DFT results

| Compound | Symmetry | Theory | Result |
|---|---|---|---|
| TaW | P3m1 | DFT (r2SCAN) | unit cell volume 104.7 Å³; number of formula units Z 3 |
| orthorhombic In₄CaSe₇ | Pmn2₁ | r2SCAN+rVV10 | unit cell volume (Z = 2) 741.1 Å³; volume per atom 30.88 Å³ |
| tetragonal RuMn₃Si | P4/nmm | DFT (r2SCAN) | unit cell volume (20 atoms) 268.0 Å³; volume per atom 13.40 Å³ |
| orthorhombic ZnSiAsP | I2₁2₁2₁ | hybrid DFT (HSE06) | unit cell volume 325.3 Å³; number of formula units Z 4 |
| tetragonal ScY₂Mg | P4/mmm | MS-B86bl | unit cell volume 116.3 Å³; number of formula units Z 1 |
| orthorhombic Sn₂HfO₆ | Pbcn | DFT (r2SCAN) | unit cell volume 432.4 Å³; number of atoms in the cell 36 |
| monoclinic Al₆ZnMg₂ | C2/m | r2SCAN+SOC | unit cell volume (Z = 2) 326.2 Å³; volume per atom 18.12 Å³ |
| B2 CdCa | - | DFT (r2SCAN) | unit cell volume (2 atoms) 55.50 Å³ |
| monoclinic AlIn₃P₂Sb₂ | Cm | DFT (r2SCAN) | unit cell volume 913.8 Å³; number of formula units Z 4 |
| orthorhombic Mn₂Tl₇F₁₁ | Pmm2 | r2SCAN+U | unit cell volume (40 atoms) 736.0 Å³ |
| TaVMoC2 | R3m | DFT-PBEsol | unit cell volume (hexagonal axes, 15 atoms) 168.5 Å³ |
| ThPTe | P4/nmm | DFT (r2SCAN) | unit cell volume 159.9 Å³; number of formula units Z 2; volume per atom 26.65 Å³ |
| rhombohedral Al₄C₃ | - | PET-OMat-S (machine-learned potential) | unit cell volume (hexagonal axes) 244.8 Å³; number of atoms in the cell 21; volume per atom 11.65 Å³ |
| monoclinic Zn₅Hg₂CdSe₈ | Pm | DFT (LDA) | unit cell volume 381.8 Å³; number of formula units Z 1 |
| orthorhombic SiP2 | Pbam | r2SCAN+rVV10 | unit cell volume (Z = 8) 495.6 Å³ |
| tetragonal CoK₂F₅ | P4/mmm | r2SCAN+U | unit cell volume (8 atoms) 134.4 Å³; volume per atom 16.80 Å³ |
| Cd3ZnS4 | P3m1 | PET-OMAD-S (machine-learned potential) | unit cell volume 186.7 Å³; number of formula units Z 1 |
| orthorhombic VCuRb₂S₄ | Fddd | r2SCAN+D3(BJ)-ATM | unit cell volume (64 atoms) 1669 Å³ |
| hexagonal ZrHf₅O₆ | P6̄ | N12 | unit cell volume 145.5 Å³; number of atoms in the cell 12 |
| Sr2Rh | Fm-3m | DFT-PBEsol | unit cell volume (Z = 4) 372.5 Å³; volume per atom 31.04 Å³ |
| orthorhombic Ge₂SSe | Pmn2₁ | DFT (LDA) | unit cell volume 163.7 Å³; number of formula units Z 2 |
| tetragonal TiPbO₃ | - | DFT-PBEsol | unit cell volume 63.17 Å³; number of formula units Z 1 |
| B2 ZnSc | - | CHGNet 0.3.0 (machine-learned potential) | unit cell volume (Z = 1) 37.45 Å³; volume per atom 18.73 Å³ |
| orthorhombic PdSe₂ | - | r2SCAN+rVV10 | unit cell volume 262.3 Å³; number of atoms in the cell 12; volume per atom 21.86 Å³ |